{"formula": "2H-BaMnO3", "sg": "P63/mmc", "xc": "DFT-PBEsol", "conventional cell volume (10 atoms) [Å³]": 135.2, "volume per atom [Å³]": 13.52}
{"formula": "rhombohedral NiCr2TiO6", "sg": "R3", "xc": "r2SCAN+U", "volume of the conventional unit cell (hexagonal axes, 30 atoms) [Å³]": 297.3}
{"formula": "rhombohedral MgY4ScOs2", "sg": "R-3m", "xc": "PET-OMat-S (machine-learned potential)", "cell volume (hexagonal axes, 24 atoms) [Å³]": 539.2}
{"formula": "ScAl2B5N8", "sg": "P3m1", "xc": "r2SCAN+D3(BJ)-ATM", "cell volume V [Å³]": 173.1, "number of atoms in the cell": 16}